{"formula": "V2Al5Ge5", "sg": "Cmcm", "case": "(001) slab", "xc": "DFT (r2SCAN)", "remark": "on the first side of (001), N next to Al, H to V", "r2SCAN dissociative adsorption energy of NH3 (adjacent fragments) [eV]": -1.35}